DFT results

- Ni₂SrSi₂N (I4/mmm), (101) slab: r²SCAN (remark: on (101), O next to Sr, H to Ni) DFT-r2SCAN reaction barrier for H₂O dissociation from the adsorbed molecular precursor 0.56 eV, ETS for H₂O dissociation in r2SCAN -0.398 eV